Calculations on Ca4SbPO [I4mm] with diffusion Monte Carlo on cohesion (with LDA's fixed nodes) yield a diffusion Monte Carlo cohesive energy of 4.13 eV per atom.

With diffusion Monte Carlo on cohesion (with LDA's fixed nodes), we obtain for rhombohedral sodium scandium selenide NaScSe₂ [No. 166] a diffusion Monte Carlo cohesive energy of 4.31 eV per atom.

With diffusion Monte Carlo on cohesion (with LDA's fixed nodes), we obtain for IO2 [P21/c] a diffusion Monte Carlo cohesive energy of 2.27 eV per atom.

Calculations on orthorhombic AlLi₃SiO₅ [No. 33] with diffusion Monte Carlo on cohesion (with LDA's fixed nodes) yield a diffusion Monte Carlo cohesive energy of 5.60 eV per atom.

Calculations on I2O5 [P21/c] with diffusion Monte Carlo on cohesion (with LDA's fixed nodes) yield a diffusion Monte Carlo cohesive energy of 2.40 eV per atom.

With diffusion Monte Carlo on cohesion (with LDA's fixed nodes), we obtain for cubic beryllium boride BeB₂ [No. 216] a diffusion Monte Carlo cohesive energy of 5.09 eV per atom.

With diffusion Monte Carlo on cohesion (with LDA's fixed nodes), we obtain for rhombohedral yttrium scandium oxide Y₇ScO₁₂ [No. 148] a diffusion Monte Carlo cohesive energy of 7.31 eV per atom.

With diffusion Monte Carlo on cohesion (with LDA's fixed nodes), we obtain for orthorhombic lithium calcium phosphide LiCaP [No. 62] a diffusion Monte Carlo cohesive energy of 3.43 eV per atom.